According to r2SCAN, orthorhombic ordered Rb0.4Li0.6F [#72] has a hole mass (along c) of 1.3 m_e, a hole mass (along b) of 20 m_e and a hole mass (along a) of 49 m_e. At the anisotropic Eliashberg theory in r2SCAN level, beta-V2N shows a superconducting temperature by anisotropic Eliashberg theory in r2SCAN of 1.3 K. At the r2SCAN+rVV10 level, triclinic Er7C2NI12 [#2] (remark: 4f levels left out) shows an energy above hull of 0.0 meV/atom, a density of 6.19 g/cm³ and a formation energy with spin-orbit coupling of -1.515 eV/atom. At the r2SCAN level, Mn2FeIr [I-4m2] shows a reflectance (450 nm) of 55 %, a reflectance (550 nm) of 59 %, a reflectance (633 nm) of 57 % and a reflectance (650 nm) of 58 %.